Computed values

Formula & Symmetry & Functional & Remark & Result \\
\hline
Sn3Te8Ti & P2/m & LDA & - & cell volume (Z = 1) 347.3 Å³ \\
Al2GeN4Zn & Cmc21 & r²SCAN+rVV10 & - & cell volume 345.6 Å³; number of formula units Z 4; volume per atom 10.80 Å³ \\
α-LiAlO2 & R-3m & PBE & - & cell volume (hexagonal axes) 99.23 Å³; number of formula units Z 3; volume per atom 8.269 Å³ \\
MnFe8Pt3Pd4 & P4mm & MACE-MPA-0 (machine-learned potential) & - & cell volume 219.3 Å³; number of atoms in the cell 16 \\
K2AgAuTe2 & P-6m2 & PBEsol & - & cell volume 184.7 Å³; number of formula units Z 1; volume per atom 30.78 Å³ \\
Al3Ga3Mn4Ru2 & I4/mmm & r²SCAN+rVV10 & - & cell volume 324.5 Å³; number of formula units Z 2 \\
GaSiTe3 & P-31m & HSE06+D3 & - & cell volume (Z = 2) 271.5 Å³ \\
LiRhSbY & F-43m & HSE06 & - & cell volume (Z = 4) 286.5 Å³; volume per atom 17.91 Å³ \\
B4HoSc & Pbam & r²SCAN & - & cell volume (Z = 4) 270.5 Å³ \\
BaCaMg2O4 & P4/mmm & PBE & - & cell volume 116.9 Å³; number of formula units Z 1; volume per atom 14.61 Å³ \\
Br7FTaY & P1 & SevenNet-l3i5+D3(BJ) (machine-learned potential) & - & cell volume (10 atoms) 314.8 Å³ \\
MgNi6Ga & P4/mmm & PBEsol & - & cell volume 90.48 Å³; number of formula units Z 1 \\
CaCeBi2O6 & Pm & r²SCAN & - & cell volume (Z = 1) 169.3 Å³ \\
LaSe2 & P21/c & r²SCAN & - & cell volume 316.5 Å³; number of formula units Z 4 \\
HgS4Y2 & P-1 & r²SCAN+rVV10 & - & cell volume (7 atoms) 182.5 Å³ \\
Au3BiInSn & R3 & PBEsol & - & cell volume (hexagonal axes) 409.6 Å³; number of formula units Z 3 \\
Cs2F6GeMg & Fm-3m & r²SCAN+rVV10 & - & cell volume (40 atoms) 642.0 Å³ \\
F2Ga & C2/c & r²SCAN & - & cell volume 320.4 Å³; number of atoms in the cell 24; volume per atom 13.35 Å³ \\
Ga3Pd7 & C2/m & PET-OMAD-S (machine-learned potential) & - & cell volume 287.1 Å³; number of atoms in the cell 20 \\
Mo8TiV3 & P-4m2 & PET-OMat-S (machine-learned potential) & - & cell volume (12 atoms) 197.2 Å³ \\
hcp Co & - & r²SCAN & - & cell volume (2 atoms) 21.24 Å³; volume per atom 10.62 Å³ \\
CdI2-type HfS2 & - & LDA & - & cell volume 61.47 Å³; number of atoms in the cell 3 \\
CCrFe2Sn & P4/mmm & r²SCAN & doubtful & cell volume (5 atoms) 61.84 Å³ \\
Ge2Si & I41/amd & PBEsol & - & cell volume (Z = 4) 260.7 Å³; volume per atom 21.73 Å³ \\